Calculated properties

compound	symmetry	theory	result
Ce$_2$Rh$_2$Ga	C2/c, no. 15	r2SCAN	energy above hull 23 meV/atom; cohesive energy 5.16 eV/atom; states at Fermi level 1.19 per eV per atom; unenhanced Sommerfeld coefficient 14.05 mJ/(mol K²); density 8.83 g/cm³
Pd3GaAs	Pmc21	r2SCAN	energy above hull 92 meV/atom; cohesive energy 4.05 eV/atom; states at Fermi level 0.37 per eV per atom; unenhanced Sommerfeld coefficient 4.30 mJ/(mol K²); density 8.96 g/cm³
Pb$_2$Ti$_4$O$_9$F$_2$	C2/m, no. 12	r2SCAN	isochoric heat capacity (50 K) 63 J/(mol K); isochoric heat capacity (100 K) 151 J/(mol K); isochoric heat capacity (200 K) 275 J/(mol K); isochoric heat capacity (298 K) 335 J/(mol K); isochoric heat capacity (600 K) 396 J/(mol K); isochoric heat capacity (1000 K) 413 J/(mol K)
CdSiN$_2$	I$\bar{4}$2d, no. 122	PBEsol	lowest optical phonon at the zone centre (negative if imaginary) 124.9 cm⁻¹; mean linear thermal expansion coefficient at 300 K 3.967 10⁻⁶/K; mean Grüneisen parameter at 300 K 0.948; heat capacity at constant pressure at 300 K 67.08 J/(mol K); entropy at 298.15 K 67.32 J/(mol K)